At the r²SCAN level, Sr4MgFe3O12 in Im-3m shows a net spin moment of 0.51 μB per atom.
At the r²SCAN level, Am$_7$O$_{12}$ in R$\bar{3}$ shows a net spin moment of 2.05 μB per atom.
According to r2SCAN+U, SrNiHf2O6 in I4/mmm has a net spin moment of 0.00 μB per atom.
According to rVV10+SOC, FeOCl in P2/c has a net spin moment of 0.00 μB per atom.
At the r²SCAN level, LaNi$_4$Ag in P$\bar{6}$m2 shows a net spin moment of 0.19 μB per atom.
At the r2SCAN+U level, Ti2MnZnO6 in R32, no. 155 shows a net spin moment of 0.00 μB per atom.
According to r2SCAN+rVV10, Co$_2$TiSe$_3$ in P2$_1$/m has a net spin moment of 0.00 μB per atom.
At the r²SCAN level, Ni4Pt5 in C2/m shows a net spin moment of 0.62 μB per atom.
At the r²SCAN level, Mg$_2$Mn$_3$Ga in R$\bar{3}$m shows a net spin moment of 0.00 μB per atom.
At the r2SCAN+U level, CuRuO$_3$F in P$\bar{1}$ shows a net spin moment of 0.00 μB per atom.
According to r²SCAN, GdCuSi in P63/mmc has a net spin moment of 2.38 μB per atom. Experiment gives GdCuSi (AlB2 type, P6/mmm) a saturation moment per atom of 2.3 μB.
According to r²SCAN, Ti$_5$P$_3$ in P6$_3$/mcm has a net spin moment of 0.13 μB per atom.
According to r2SCAN+U, YVO$_3$ in C2/c has a net spin moment of 0.00 μB per atom.
According to r²SCAN, MnPd$_5$Cd$_4$ in P2/m has a net spin moment of 0.00 μB per atom.
At the r²SCAN level, MgAgAs-type ErNiSb (ε$_{biax}$ = -1% in the (110) plane) shows a net spin moment of 1.00 μB per atom.
According to r2SCAN+rVV10, Ni$_2$TeS$_2$ in P$\bar{1}$ has a net spin moment of 0.04 μB per atom.
At the r²SCAN level, Pd$_4$Au$_3$ in C2/m shows a net spin moment of 0.00 μB per atom.
At the r2SCAN+U level, K2CuSi4O10 in P21/m shows a net spin moment of 0.00 μB per atom.
According to r2SCAN+rVV10, Rb$_3$PaU$_2$Te$_6$ in C2/m has a net spin moment of 0.00 μB per atom.
At the r²SCAN level, BaCa$_2$MgPd in P4/mmm shows a net spin moment of 0.16 μB per atom.
At the r2SCAN+U level, Rb$_2$GaPuCl$_6$ in P2$_1$/c shows a net spin moment of 0.50 μB per atom.
According to optB88-vdW, Cu2CeSi2 in I4/mmm, no. 139 (remark: in its own antiferromagnetic order) has a net spin moment of 0.00 μB per atom.
At the r2SCAN+rVV10 level, NdYIn$_2$O$_6$ in P31m (remark: 4f moments left out) shows a net spin moment of 0.00 μB per atom.
At the r2SCAN+rVV10 level, Pd$_{25}$Ge$_9$ in P$\bar{3}$ shows a net spin moment of 0.00 μB per atom.
According to rev-vdW-DF2, Ge3Te4 in R-3m has a net spin moment of 0.00 μB per atom.
According to r2SCAN+U, Li2InCrO4 in I-4m2 has a net spin moment of 0.00 μB per atom.
At the r²SCAN level, La$_3$NiInS$_7$ in P6$_3$ shows a net spin moment of 0.00 μB per atom.
According to r²SCAN, Eu$_2$Co$_2$GeC in Immm has a net spin moment of 0.00 μB per atom.
At the r²SCAN level, Ag$_{16}$BiMg$_8$Ga$_7$F$_{56}$ in C2/m shows a net spin moment of 0.00 μB per atom.
At the r²SCAN level, MnOs2Al3 in Cmmm shows a net spin moment of 0.00 μB per atom.
According to r2SCAN+rVV10, MoS2 in Pa-3 (at 2 GPa) has a net spin moment of 0.67 μB per atom.
At the r2SCAN+rVV10 level, CsKOsBr$_6$ in C2 shows a net spin moment of 0.00 μB per atom.